DFT results

Task: estimate the DFT-r2SCAN result for La$_3$MgZn$_4$ (R$\bar{3}$m).
Answer: unscreened plasma energy of free electrons 3.13 eV, least unscreened plasma energy over polarisations 2.95 eV, lowest plasmon 11.99 eV, plasmonic quality −ε1/ε2 at 633 nm 0.37, sunlight absorbed by an opaque piece 36 % and daylight through a 10 nm film 23 %

Q: What does r2SCAN+rVV10 give for Na$_2$H$_2$P$_2$O$_7$·6H$_2$O (C2/c)?
A: The elastic constant (C44) is 14.5 GPa, the elastic constant (C55) is 15.0 GPa, the elastic constant (C66) is 12.2 GPa, the elastic constant (C15) is 4.3 GPa, the elastic constant (C25) is 1.1 GPa and the elastic constant (C35) is 0.4 GPa.

Q: What does r2SCAN+U give for Sr3NiPtO6 (R-3c) (at 300 K)?
A: The lattice thermal conductivity (a) is 2.9 W/(m K), the lattice thermal conductivity (b) is 2.9 W/(m K) and the lattice thermal conductivity (c) is 3.7 W/(m K).

Q: What does HSE06+D3(BJ) give for C9H3I2NO2S (C2/c)?
A: The volume is 14.8 Å³ per atom.

Task: estimate the DFT-r2SCAN result for baddeleyite-type NbNO (P21/c) (+1% biaxial strain in the (010) plane).
Answer: longest distance from N to its first shell of neighbours 2.226 Å and strain normal to the (010) plane -0.646 %

Task: estimate the r2SCAN+rVV10 result for amorphous Zr81Sr19 oxide (remark: a learned potential made the glass).
Answer: mean Born charge (O) -2.50 e, mean Born charge (Sr) 2.63 e and mean Born charge (Zr) 4.97 e

Q: What does DFT-HSE06 give for AlMo$_4$S$_8$ (R3m)?
A: The sizes of the largest moments within atomic spheres (Mo) is 0.18 μB.

Task: estimate the vdW-DF2 result for Sc4IrCu2In (C2/m).
Answer: density of states within about 0.4 eV of the Fermi level 0.698 states/eV per atom

Q: What does DFT-PBEsol give for ordered Sc$_{0.4}$In$_{0.2}$Al$_{0.4}$N (C2/m)?
A: The mean electron mass is 0.55 electron masses.

Task: estimate the DFT-r2SCAN result for YSc$_2$Pt$_9$ (P4/mmm).
Answer: absorption of a small sphere in water (400 to 700 nm) 7.4 μm²/μm³ and absorption of a small sphere in water (700 to 1350 nm) 4.7 μm²/μm³

Task: estimate the DFT-r2SCAN result for Ho2Si2O7 (P-1).
Answer: elastic constant (C11) 260 GPa, elastic constant (C12) 85.0 GPa, elastic constant (C13) 115 GPa, elastic constant (C22) 282 GPa, elastic constant (C23) 68.3 GPa and elastic constant (C33) 221 GPa

Task: estimate the DFT-r2SCAN result for LaPdAl (Pnma).
Answer: states at the Fermi level per eV per atom of its element (La 5d) 0.43, states at the Fermi level per eV per atom of its element (La 4f) 0.052, states at the Fermi level per eV per atom of its element (Pd 4d) 0.078 and states at the Fermi level per eV per atom of its element (Al 3p) 0.23

Task: estimate the DFT-r2SCAN result for Mn$_4$CuZnC$_2$ (P$\bar{6}$m2).
Answer: net moment 1.29 μB per atom

Q: What does DFT-r2SCAN give for Mg$_3$VIr$_4$ (P4/mmm)?
A: The plasma frequency is 4.81 eV, the rms Fermi velocity is 6.92 ×10⁵ m/s, the resistivity times mean free path is 16.0 ×10⁻¹⁶ Ω m², the lowest plasma frequency is 4.49 eV, the highest plasma frequency is 5.41 eV and the resistivity times mean free path along best axis is 12.1 ×10⁻¹⁶ Ω m².

Task: estimate the DFT-r2SCAN result for CaGa$_2$O(BO$_3$)$_2$ (R32).
Answer: electron density of states mass 0.56 m_e, effective density of conduction states at 300 K 1.1e+19 per cm³, distance to the next conduction band 2.54 eV, hole mass 23 m_e, hole density of states mass 27 m_e and effective density of valence states at 300 K 3.5e+21 per cm³

Task: estimate the r2SCAN+rVV10 result for La4SnAsS2 (P2/m).
Answer: states at the Fermi level per eV per atom of its element (La 5d) 0.46, states at the Fermi level per eV per atom of its element (La 4f) 0.083, states at the Fermi level per eV per atom of its element (Sn 5s) 0.001, states at the Fermi level per eV per atom of its element (Sn 5p) 0.28, states at the Fermi level per eV per atom of its element (As 4s) 0.001 and states at the Fermi level per eV per atom of its element (As 4p) 0.068

Task: estimate the DFT-r2SCAN result for La$_5$NiZn$_4$ (P4/mmm).
Answer: mean Bader basin volume (La) 25.0 Å³, mean Bader basin volume (Ni) 23.9 Å³ and mean Bader basin volume (Zn) 26.6 Å³

Task: estimate the r2SCAN+U result for MnTaWO$_6$ (P4$_2$nm) (T/K = 300).
Answer: frequency below which heat is carried (50%) 62 cm-1 and frequency below which heat is carried (90%) 190 cm-1

Q: What does DFT (LDA) give for Rb$_2$PdH$_6$ (Fm$\bar{3}$m)?
A: The Poisson's ratio (Hill average) is 0.313, the longitudinal speed of sound in a polycrystal is 2.934 km/s, the transverse speed of sound in a polycrystal is 1.531 km/s and the elastic Debye temperature is 203.6 K.

Q: What does DFT-HSE06 give for orthorhombic La$_2$TiO$_5$?
A: The calculated least direct gap is 5.33 eV, the calculated band gap with spin-orbit coupling is 5.19 eV, the density is 5.47 g/cm³ and the energy above competing phases is -38 meV/atom.
As measured, La2TiO5 (Pnma) has a density of 5500 kg/m³.

Q: What does DFT-HSE06 give for a neutral Al vacancy in MgYAu4Al2 (R-3m) (32-atom cell, from the pure elements) (remark: doubtful: it includes the strain energy of another functional's geometry)?
A: The defect formation energy is 1.40 eV.

Task: estimate the r2SCAN and r2SCAN+rVV10 result for BaAu2SnS4 (C2221) (remark: signs depend on the cell's orientation).
Answer: ions' part of the Pockels coefficient (r63) -1.15 pm/V, ions' part of the Pockels coefficient (r41) -0.94 pm/V and ions' part of the Pockels coefficient (r52) 0.74 pm/V

Task: estimate the DFT-r2SCAN result for CaMg$_2$Au$_2$Zn$_2$ (R$\bar{3}$m).
Answer: colour CIELAB (L*) 89, colour CIELAB (a*) -4, colour CIELAB (b*) 21 and colour CIELAB (C*) 21

Q: What does DFT-r2SCAN give for the (103) surface of PrNi2P2 (I4/mmm) (ending in Ni over P)?
A: The surface energy is 0.95 J/m².